DFT results

Formula	Symmetry	System	Theory	Binding energy (positive if bound) for F_O[1+] + Li_Ga[1+] -> (F_O–Li_Ga)[2+] [eV]	Binding energy (positive if bound) for F_O[1+] + Li_Ga[0] -> (F_O–Li_Ga)[1+] [eV]	Binding energy (positive if bound) for F_O[1+] + Li_Ga[1-] -> (F_O–Li_Ga)[0] [eV]	Binding energy (positive if bound) for F_O[1+] + Li_Ga[2-] -> (F_O–Li_Ga)[1-] [eV]
β-Ga2O3	C2/m	F on O's site next to Li on Ga's site	PBE0	0.33	1.08	1.37	1.64